First-principles data

Calculations on a Zr substitutional on Cu (Zr_{Cu}) in Cu₂ZnGeTeS₃ in Cm, no. 8 with the study of a defect (r2SCAN, along one configuration coordinate) yield a FWHM of the defect emission band at 300 K of 0.38 eV and a HR factor of the defect of 35.0. Calculations on a Co substitutional on Al (Co_{Al}) in Y₄Al₄O₁₁ (yttrium aluminum oxide) in P1, no. 1 with the study of a defect (r2SCAN, along one configuration coordinate) yield a FWHM of the defect emission band at 300 K of 0.61 eV and a HR factor of the defect of 18.2.